Computed values

| Compound | Space group | Method | Result |
|---|---|---|---|
| NiHfP | P6_3/mmc, hexagonal | DFT (r2SCAN) | states at the Fermi level per eV per atom of its element (Hf 5d) 0.83; states at the Fermi level per eV per atom of its element (Ni 3d) 0.46; states at the Fermi level per eV per atom of its element (P 3p) 0.096 |
| Al2Au3La | Cmcm, orthorhombic | DFT (r2SCAN) | states at the Fermi level per eV per atom of its element (La 5d) 0.85; states at the Fermi level per eV per atom of its element (La 4f) 0.12; states at the Fermi level per eV per atom of its element (Au 5d) 0.077; states at the Fermi level per eV per atom of its element (Al 3p) 0.39 |
| GaV4SiN2 | P-6m2, hexagonal | DFT (r2SCAN) | states at the Fermi level per eV per atom of its element (V 3d) 1.22; states at the Fermi level per eV per atom of its element (Ga 4s) 0.033; states at the Fermi level per eV per atom of its element (Ga 4p) 0.11; states at the Fermi level per eV per atom of its element (Si 3p) 0.17; states at the Fermi level per eV per atom of its element (N 2p) 0.11 |
| Ni2CoNb | Amm2, orthorhombic | DFT (r2SCAN) | states at the Fermi level per eV per atom of its element (Nb 4d) 0.23; states at the Fermi level per eV per atom of its element (Co 3d) 0.26; states at the Fermi level per eV per atom of its element (Ni 3d) 0.20 |